Simulation summary

We ran PBEsol on Mn4Pt2CuAg [C222] (remark: not the ground state) and found that its incompressibility is 149 GPa.
When Ca3Pd4P4 [Pmmm] is calculated with r²SCAN, the incompressibility is 104 GPa.
When Ga(IO3)3 [P63] is calculated with r²SCAN, the incompressibility is 37 GPa.
When LaY2Ru [Cmcm] is calculated with r²SCAN, the incompressibility is 44 GPa.
When KNaV2O6 [C2/c] is calculated with r²SCAN, the incompressibility is 39 GPa.
When ZrRhPdCu [Pmmm] is calculated with PBEsol, the incompressibility is 194 GPa.
When MgVPd4 [P4/mmm] is calculated with r²SCAN, the incompressibility is 147 GPa.
When Y2MnN3 [Immm] is calculated with r²SCAN, the incompressibility is 174 GPa.
We ran r²SCAN on KPrSiSe4 [P21] and found that its incompressibility is 21 GPa.
When Na3CoO2 [P42/mnm] is calculated with r²SCAN, the incompressibility is 44 GPa.
When MgAl2GeN4 [I-42m] is calculated with r²SCAN, the incompressibility is 189 GPa.
We ran r²SCAN on Ca4MgZn [P4/mmm] and found that its incompressibility is 24 GPa.
We ran r2SCAN+rVV10 on C11H15NO2 [P21] and found that its incompressibility is 14 GPa.
We ran PBEsol on Li5VO5 [C2/m] and found that its incompressibility is 107 GPa.
We ran r²SCAN on NaBiTi2O6 (sodium bismuth titanate) [R3] and found that its incompressibility is 120 GPa.
We ran r²SCAN on BaIn2Ge2 [P-3m1] and found that its incompressibility is 46 GPa.
We ran r²SCAN on MgPd5Cu2 [I4/mmm] and found that its incompressibility is 159 GPa.
We ran PBEsol on LuNiF6 [R-3] and found that its incompressibility is 15 GPa.
We ran r²SCAN on Ba3La2Si3O12 [Ia-3d] and found that its incompressibility is 104 GPa.
We ran r²SCAN on CaY2Te2Se2 [P2/m] and found that its incompressibility is 40 GPa.
We ran r²SCAN on Sc2HfSe4 [Cmmm] and found that its incompressibility is 67 GPa.
We ran HSE06 on Nb4Fe2NiPtSn4 [I-4] and found that its incompressibility is 175 GPa.
We ran r²SCAN on Y2Ni3RhSi4 [P-4m2] and found that its incompressibility is 156 GPa.
We ran optB86b-vdW on CuSiO3·H2O dioptase and found that its incompressibility is 92 GPa.